crystal, space group, functional, result
La5Ni2, C2/c, DFT (r2SCAN), ΔE_hull 2 meV atom⁻¹; cohesion energy 4.33 eV atom⁻¹; Fermi-level density of states 1.05 per eV per atom; unrenormalised electronic heat capacity coefficient 17.29 mJ/(mol K²); crystal density 6.60 g/cc
Sr₂Ir₅Zn₁₂ intermetallic, "R3̄m, no. 166", DFT (r2SCAN), ΔE_hull 82 meV atom⁻¹; cohesion energy 3.26 eV atom⁻¹; Fermi-level density of states 0.56 per eV per atom; unrenormalised electronic heat capacity coefficient 25.3 mJ/(mol K²); crystal density 10.14 g/cc; E_form (SOC) -0.264 eV atom⁻¹
NpRu₂RhB₂ (neptunium ruthenium rhodium boride), "Cmmm, no. 65", DFT (r2SCAN), ΔE_hull 0.0 meV atom⁻¹; cohesion energy 6.39 eV atom⁻¹; Fermi-level density of states 0.52 per eV per atom; unrenormalised electronic heat capacity coefficient 7.26 mJ/(mol K²); crystal density 11.93 g/cc; E_form (SOC) -0.584 eV atom⁻¹
La2ScIr4Ge3, P-4m2, DFT (r2SCAN), ΔE_hull 18 meV atom⁻¹; cohesion energy 6.13 eV atom⁻¹; Fermi-level density of states 0.50 per eV per atom; unrenormalised electronic heat capacity coefficient 11.8 mJ/(mol K²); crystal density 11.31 g/cc; E_form (SOC) -0.918 eV atom⁻¹
CaLa₂Cu₂ intermetallic, "P4/mbm, no. 127", DFT (r2SCAN), ΔE_hull 49 meV atom⁻¹; cohesion energy 3.63 eV atom⁻¹; Fermi-level density of states 1.00 per eV per atom; unrenormalised electronic heat capacity coefficient 11.85 mJ/(mol K²); crystal density 5.43 g/cc
Y₄Ni₃Si (yttrium nickel silicide), "Pmm2, no. 25", DFT (r2SCAN), ΔE_hull 30 meV atom⁻¹; cohesion energy 4.90 eV atom⁻¹; Fermi-level density of states 0.69 per eV per atom; unrenormalised electronic heat capacity coefficient 13.04 mJ/(mol K²); crystal density 5.60 g/cc
NbFeRh₂ intermetallic, "P4/mmm, no. 123", DFT (r2SCAN), ΔE_hull 9 meV atom⁻¹; cohesion energy 5.89 eV atom⁻¹; Fermi-level density of states 0.50 per eV per atom; unrenormalised electronic heat capacity coefficient 4.68 mJ/(mol K²); crystal density 10.33 g/cc
Sc5Mg4Au, P4/mmm, DFT (r2SCAN), ΔE_hull 32 meV atom⁻¹; cohesion energy 3.25 eV atom⁻¹; Fermi-level density of states 0.76 per eV per atom; unrenormalised electronic heat capacity coefficient 17.9 mJ/(mol K²); crystal density 3.86 g/cc; E_form (SOC) -0.217 eV atom⁻¹